DFT results

Compound; Space group; Functional; Electrons' deformation potential [eV]
LiSbTeO6; P-31c; strained cells' levels (r2SCAN, without spin-orbit coupling); 6.1
Cd2HgS3; Cc; strained cells' levels (r2SCAN, without spin-orbit coupling); 4.2